ZrPtGe2 [Pmn21] was studied in PBEsol, where its volume of the unit cell equals 139.0 Å³ and its number of formula units Z equals 2. Ag3BiS4 [C2/m] was studied in MACE-MPA-0 (machine-learned potential), where its volume of the unit cell equals 340.7 Å³, its number of formula units Z equals 2 and its volume per atom equals 21.29 Å³. Within HISS, Al3P2Sb [Cm] is found to have a unit-cell volume (Z = 4) of 550.6 Å³. Within r²SCAN+rVV10, Cs2LiRhBr6 [P-3m1] is found to have a volume of the unit cell (Z = 1) of 301.8 Å³.